SrEr₂Te₄ (space group R-3m) (start: r²SCAN) was studied in G0W0 from r2SCAN (remark: 4f levels left out), where its smallest direct quasiparticle gap from G0W0 on top of r2SCAN equals 2.83 eV and its offset of the smallest direct gap above the band gap in G0W0 starting from r2SCAN equals 0.68 eV.
beryllium telluride (space group F-43m) (start: r²SCAN) was studied in G0W0 from r2SCAN, where its smallest direct quasiparticle gap from G0W0 on top of r2SCAN equals 5.06 eV and its offset of the smallest direct gap above the band gap in G0W0 starting from r2SCAN equals 1.83 eV. In experiments on it, the smallest direct gap is 4.1 eV (zinc blende, 300 K, optical reflection).